Calculated properties

formula & space group & theory & result \\
\hline
LiNa₃I₄ & P-43m & DFT-LDA & cell volume V 303.6 Å³; number of formula units Z 1 \\
lithium phosphide & Fm-3m & SevenNet-l3i5 (machine-learned potential) & volume of the conventional unit cell (16 atoms) 209.4 Å³ \\
zirconium germanate & Cmmm & DFT (PBEsol) & cell volume 133.6 Å³; number of formula units Z 2 \\
Pt₅Pd₄Co₄ & I4/m & EAM (force field) & cell volume 355.0 Å³; number of formula units Z 2; volume per atom 13.66 Å³ \\
Mg14InSb & P-6m2 & DFT (PBE) & unit cell volume (Z = 1) 367.4 Å³ \\
Sc₄AsP₂Bi & P2/m & r2SCAN meta-GGA & unit cell volume (Z = 1) 169.0 Å³ \\
RuCu3 & Cmmm & BEEF-vdW & cell volume V (Z = 2) 102.7 Å³ \\
InTc₂Hf₃ & P4/mmm & r2SCAN meta-GGA & cell volume (Z = 1) 112.5 Å³ \\
barium platinate & Pm-3m & HSE06 hybrid DFT & unit-cell volume (Z = 1) 65.65 Å³ \\
PdMoTiHf & P4mm & HSE06 hybrid DFT & conventional cell volume (Z = 1) 67.57 Å³ \\
TaNb4SiB2 & I4/mcm & r2SCAN meta-GGA & unit-cell volume (Z = 4) 453.4 Å³ \\
Pb2SeTe & R-3m & DFT (PBEsol) & cell volume (hexagonal axes, 24 atoms) 739.5 Å³ \\